trigonal MnCo7Fe2 in No. 156 by GGA-PBE (remark: doubtful; another spin order may be lower) -> net magnetic moment per formula unit 14.44 μB
monoclinic Hg5AgPd6 in No. 10 by r²SCAN -> net magnetic moment per formula unit 0.00 μB
orthorhombic CoPd2K2S4 in No. 69 by LDA (remark: other calculations of this phase find no net moment) -> net magnetic moment per formula unit 1.00 μB
Zr3TiNb2N in Fd-3m by r²SCAN -> net magnetic moment per formula unit 1.42 μB
rhombohedral HfTmN2 in No. 166 by r²SCAN (remark: 4f moments left out) -> net magnetic moment per formula unit 0.00 μB
MnGe in P213 by HSE06 (remark: other calculations of this phase find no net moment) -> net magnetic moment per formula unit 3.79 μB
rhombohedral distrontium nitride in No. 166 by rev-vdW-DF2 -> net magnetic moment per formula unit 0.00 μB
wurtsalt ZrZnN2 in No. 156 by r²SCAN -> net magnetic moment per formula unit 0.00 μB